First-principles data

Q: What does HSE06 + spin-orbit coupling give for Hg₃SeS₂ [Cc]?
A: The smallest eigenvalue of the electron effective-mass tensor is 0.028 m₀, the conduction-band effective mass along the heaviest axis is 0.031 m₀, the m*_DOS (electrons) is 0.024 m₀, the conduction band effective density of states N_c at 300 K is 9.1e+16 cm^-3, the hole effective mass m_h* is 0.76 m₀ and the m_h* in the lightest direction is 0.62 m₀.